Computed values

Q: What does DFT (PBEsol) give for Si₃GeO₈ [C2]?
A: The cell volume V is 349.1 Å³, the number of formula units Z is 2 and the volume per atom is 14.55 Å³.

Q: What does PET-OMat-S (machine-learned potential) give for HfZrTi₂O₈ [I4̄m2]?
A: The unit cell volume is 299.0 Å³ and the number of atoms in the cell is 24.

Task: estimate the PET-MAD-S 1.6 (machine-learned potential) result for ZrHfSiN [R3m].
Answer: volume of the conventional unit cell (hexagonal axes, 12 atoms) 183.5 Å³

Q: What does DFT (PBEsol) give for MgPdZn₂ [I4/mmm]?
A: The unit cell volume is 116.6 Å³ and the number of formula units Z is 2.

Task: estimate the DFT (r2SCAN) result for La₂In₃ [P4/mbm].
Answer: conventional cell volume (Z = 2) 302.9 Å³

Task: estimate the rVV10 result for Zr₂VS₄Te₂ [Cm].
Answer: conventional cell volume (18 atoms) 458.5 Å³ and volume per atom 25.47 Å³

Q: What does DFT (PBE) give for double perovskite Sr₂LiReO₆ [Fm3̄m]?
A: The volume of the conventional unit cell is 501.7 Å³ and the number of formula units Z is 4.

Q: What does hybrid DFT (HSE06) give for Cs₂₄Cr₇O₂₅(SeO₃) [P1]?
A: The conventional cell volume is 1456 Å³, the number of atoms in the cell is 60 and the volume per atom is 24.27 Å³.

Task: estimate the hybrid DFT (HSE06) result for LiCu₅Al₆Si₁₁P₂₀Se₄ [P1].
Answer: cell volume 904.3 Å³ and number of formula units Z 1

Q: What does DFT (PBEsol) give for Na₃Sr₃Zn₃BiAs₂ [Imm2]?
A: The conventional cell volume (Z = 2) is 614.3 Å³ and the volume per atom is 25.60 Å³.

Task: estimate the DFT (PBE) result for Ta₃VO₁₀ [Amm2].
Answer: volume of the conventional unit cell (Z = 2) 471.0 Å³

Task: estimate the r²SCAN+rVV10 result for MoO₃ [P1].
Answer: unit cell volume (Z = 18) 921.6 Å³ and volume per atom 12.80 Å³

Q: What does r²SCAN+rVV10 give for Tl3Al5As8 [P-4]?
A: The cell volume (Z = 1) is 401.8 Å³.

Task: estimate the DFT (PBEsol) result for Mg₃Zn₂O₅ [I4/mmm].
Answer: volume of the unit cell 190.3 Å³ and number of formula units Z 2

Task: estimate the DFT (PBEsol) result for B2 RhAl [Pm-3m].
Answer: cell volume 26.25 Å³, number of formula units Z 1 and volume per atom 13.13 Å³

Q: What does PET-OMat-S (machine-learned potential) give for In₃GaP₄ [R3m]?
A: The unit cell volume (hexagonal axes) is 601.1 Å³ and the number of formula units Z is 3.

Q: What does DFT (r2SCAN) give for KNa₄CuO₂Se [P4/mmm]?
A: The cell volume V (Z = 1) is 186.2 Å³.

Task: estimate the DFT (r2SCAN) result for α-CdSO₄ [Pmn2₁].
Answer: conventional cell volume 147.0 Å³ and number of atoms in the cell 12

Task: estimate the r²SCAN+rVV10 result for Ni9InSb2 [P-3m1].
Answer: unit-cell volume 148.8 Å³ and number of atoms in the cell 12

Task: estimate the DFT (r2SCAN) result for AgCu₆Si [P6̄m2].
Answer: unit cell volume 98.24 Å³ and number of atoms in the cell 8

Q: What does r²SCAN+SOC give for Cs₂Al₂P₂S [C2/m]?
A: The cell volume V is 391.7 Å³, the number of atoms in the cell is 14 and the volume per atom is 27.98 Å³.

Q: What does DFT (PBEsol) give for RbKTe [P4/nmm]?
A: The unit-cell volume is 257.7 Å³, the number of formula units Z is 2 and the volume per atom is 42.95 Å³.

Q: What does PET-OMat-S (machine-learned potential) give for TaNb₄ [Fmmm]?
A: The conventional cell volume is 365.9 Å³ and the number of formula units Z is 4.

Task: estimate the PET-OMat-S (machine-learned potential) result for CuAl₂ [P3̄m1].
Answer: unit cell volume (Z = 1) 43.95 Å³

Task: estimate the DFT (r2SCAN) result for KCN [Pmmn].
Answer: unit cell volume 135.0 Å³, number of atoms in the cell 6 and volume per atom 22.50 Å³

Q: What does DFT (LDA) give for TiSiC₂ [R3m]?
A: The unit cell volume (hexagonal axes, 24 atoms) is 270.3 Å³ and the volume per atom is 11.26 Å³.

Task: estimate the r²SCAN+rVV10 result for BaRh₄P₄ [P4/mmm].
Answer: cell volume V (9 atoms) 169.3 Å³

Q: What does DFT (r2SCAN) give for ZrSnO₄ [I4₁/a]?
A: The volume of the unit cell is 275.0 Å³ and the number of formula units Z is 4.

Q: What does DFT (r2SCAN) give for GeIrO4 [Cmmm]?
A: The cell volume (Z = 2) is 121.1 Å³.

Task: estimate the DFT (PBEsol) result for TaSi₅CGe₅ [P3m1].
Answer: unit cell volume (Z = 1) 235.1 Å³ and volume per atom 19.59 Å³

Task: estimate the DFT (r2SCAN) result for DyBi₃O₆ [R3̄].
Answer: cell volume V (hexagonal axes, 60 atoms) 1037 Å³

Task: estimate the PET-OMat-S (machine-learned potential) result for FeRh₅Pt₄ [P4/mmm] (remark: not the ground state).
Answer: unit-cell volume 144.4 Å³ and number of formula units Z 1